Computed values

Cd₃MgS₃Se (P4/mmm) / PET-MAD-S 1.6 (machine-learned potential) / volume of the unit cell (8 atoms): 163.0 Å³
LaAgPF (P4/nmm) / r2SCAN / volume of the unit cell: 146.3 Å³ / number of atoms in the cell: 8